First-principles data

Formula  Space group  System  Method  Remark  Result
walstromite (Ca<sub>2</sub>BaSi<sub>3</sub>O<sub>9</sub>)  -  Co substituting for Ca, Wyckoff position 2i (0.27, 0.22, 0.49), at the chemical potential limit that most favours the defect  r2SCAN with HSE06 band edges  -  formation energy with Fermi level at valence band top (charge -1) 5.68 eV
luzonite-type In<sub>0.25</sub>Ga<sub>0.75</sub>N  -  C substituting for N, at the chemical potentials of the host's decomposition phases  r2SCAN with HSE06 band edges  -  formation energy with Fermi level at valence band top (charge +1) 3.26 eV; formation energy with Fermi level at valence band top (charge 0) 3.15 eV; formation energy with Fermi level at valence band top (charge -1) 4.40 eV
Dy<sub>2</sub>O<sub>3</sub>  Ia-3  C interstitial, at the allowed chemical potentials that minimize its formation energy  r2SCAN with HSE06 band edges  -  formation energy with Fermi level at valence band top (charge +4) -5.58 eV; formation energy with Fermi level at valence band top (charge +2) -1.10 eV; formation energy with Fermi level at valence band top (charge 0) 5.35 eV; formation energy with Fermi level at valence band top (charge -1) 9.03 eV; formation energy with Fermi level at valence band top (charge -2) 13.53 eV
ZnBeTe2  Pmn21  interstitial Be, in the growth that favours it most  r2SCAN+rVV10 with HSE06 band edges  further charges may be stable  formation energy with Fermi level at valence band top (charge +2) 1.05 eV; formation energy with Fermi level at valence band top (charge -2) 7.42 eV
HfSiO4  I41/amd  interstitial Hf, in the growth that favours it most  r2SCAN with HSE06 band edges  -  formation energy with Fermi level at valence band top (charge -3) 27.20 eV; formation energy with Fermi level at valence band top (charge -4) 35.22 eV
Sr<sub>4</sub>As<sub>2</sub>O  I4/mmm  H interstitial, at the allowed chemical potentials that minimize its formation energy  r2SCAN+rVV10 with HSE06 band edges  -  formation energy with Fermi level at valence band top (charge +1) 0.34 eV; formation energy with Fermi level at valence band top (charge -1) 2.08 eV
SnTiBa<sub>2</sub>O<sub>6</sub>  Fm-3m  vacant O site, at the allowed chemical potentials that minimize its formation energy  r2SCAN with HSE06 band edges  further charges may be stable  formation energy with Fermi level at valence band top (charge +2) -3.86 eV; formation energy with Fermi level at valence band top (charge +1) -1.17 eV; formation energy with Fermi level at valence band top (charge 0) 1.38 eV
ZnTe  P6<sub>3</sub>mc  Zn-on-Te antisite, 2b site (1/3, 2/3, 0.22), under the growth conditions most favorable for the defect  r2SCAN+rVV10 with HSE06 band edges  -  formation energy with Fermi level at valence band top (charge +2) 1.22 eV; formation energy with Fermi level at valence band top (charge +1) 1.84 eV; formation energy with Fermi level at valence band top (charge 0) 2.53 eV; formation energy with Fermi level at valence band top (charge -1) 3.94 eV; formation energy with Fermi level at valence band top (charge -2) 5.75 eV; formation energy with Fermi level at valence band top (charge -3) 8.55 eV
VBiO<sub>4</sub>  Pbcn  interstitial Bi, at the allowed chemical potentials that minimize its formation energy  r2SCAN with HSE06 band edges  -  formation energy with Fermi level at valence band top (charge +5) -7.07 eV; formation energy with Fermi level at valence band top (charge +4) -5.82 eV; formation energy with Fermi level at valence band top (charge +3) -5.04 eV; formation energy with Fermi level at valence band top (charge +2) -1.74 eV; formation energy with Fermi level at valence band top (charge 0) 3.15 eV
thoreaulite (Ta<sub>2</sub>SnO<sub>6</sub>)  -  Ti substituting for Ta, at the allowed chemical potentials that minimize its formation energy  r2SCAN with HSE06 band edges  further charges may be stable  formation energy with Fermi level at valence band top (charge -1) 1.76 eV; formation energy with Fermi level at valence band top (charge -2) 4.24 eV
ordered Cd<sub>0.125</sub>Zn<sub>0.875</sub>Se  F-43m  H interstitial, at the allowed chemical potentials that minimize its formation energy  r2SCAN with HSE06 band edges  -  formation energy with Fermi level at valence band top (charge +1) 0.81 eV; formation energy with Fermi level at valence band top (charge -1) 3.90 eV
ordered Ga<sub>0.125</sub>Al<sub>0.875</sub>N  Cm  O substituting for N, 4b lattice site, (x, y, z) = (0.15, 0.25, 0.17), growth limit where this defect forms most easily  r2SCAN with HSE06 band edges  -  formation energy with Fermi level at valence band top (charge +1) -2.11 eV; formation energy with Fermi level at valence band top (charge -1) 7.10 eV; formation energy with Fermi level at valence band top (charge -2) 13.04 eV
ScBaRbSi<sub>3</sub>O<sub>9</sub>  P2<sub>1</sub>/c  K substituting for Ba, at the allowed chemical potentials that minimize its formation energy  r2SCAN with HSE06 band edges  further charges may be stable  formation energy with Fermi level at valence band top (charge 0) 0.98 eV; formation energy with Fermi level at valence band top (charge -1) 2.46 eV
WSrBa<sub>2</sub>O<sub>6</sub>  C2/m  N substituting for O, 8j position, fractional coordinates 0.04, 0.27, 0.32, at the defect's most favourable allowed chemical potentials  r2SCAN with HSE06 band edges  -  formation energy with Fermi level at valence band top (charge +3) -2.64 eV; formation energy with Fermi level at valence band top (charge +2) -1.92 eV; formation energy with Fermi level at valence band top (charge +1) -0.11 eV; formation energy with Fermi level at valence band top (charge 0) 2.13 eV; formation energy with Fermi level at valence band top (charge -1) 3.93 eV
CuPt-ordered Ga2AsP  R3m  Cr on Ga's site, site 3a at 0 0 0, in the growth that favours it most  r2SCAN with HSE06 band edges  -  formation energy with Fermi level at valence band top (charge +1) 1.29 eV; formation energy with Fermi level at valence band top (charge 0) 1.61 eV; formation energy with Fermi level at valence band top (charge -1) 2.60 eV; formation energy with Fermi level at valence band top (charge -2) 4.29 eV
massicot (PbO)  -  interstitial Pb, at the allowed chemical potentials that minimize its formation energy  r2SCAN+rVV10 with HSE06 band edges  further charges may be stable  formation energy with Fermi level at valence band top (charge +4) -1.42 eV; formation energy with Fermi level at valence band top (charge +3) -0.94 eV; formation energy with Fermi level at valence band top (charge +2) -0.35 eV; formation energy with Fermi level at valence band top (charge +1) 1.71 eV; formation energy with Fermi level at valence band top (charge 0) 3.85 eV